Simulation summary

Compound, Symmetry, Theory, Elastic constant (C44) [GPa], Elastic constant (C55) [GPa], Elastic constant (C66) [GPa]
CH3N2ORb, Pbca, r2SCAN+rVV10, 14.0, 14.6, 16.8